| Crystal | Symmetry | Method | Unit cell volume (Z = 2) [Å³] |
|---|---|---|---|
| tetragonal CoRbF4 | No. 127 | r²SCAN+U | 180.2 |